{"compound": "indium gallium aluminum sulfide (In2GaAlS6)", "space_group": "C2/c", "method": "r²SCAN", "principal EFG component Vzz at the In site [×10²¹ V/m²]": 9.59, "EFG asymmetry (In)": 0.13, "In quadrupolar coupling magnitude [MHz]": 179, "highest-frequency In NQR line [MHz]": 29.8, "principal EFG component Vzz at the Ga site [×10²¹ V/m²]": -2.64, "EFG asymmetry (Ga)": 0.22}
{"compound": "lanthanum beryllium titanium sulfide (La3BeTiS7)", "space_group": "P6_3", "method": "r²SCAN", "effective mass of conduction electrons within the a–b plane [m₀]": 44, "electron effective mass along c [m₀]": 2.5}